Calculations on the amorphous Ta$_{0.6}$B$_{0.4}$O$_{2.1}$/GaN heterojunction with r2SCAN (remark: a learned potential made the glass) yield an insulator density of 4.971 g/cm³ and an insulator's optical permittivity of 3.131.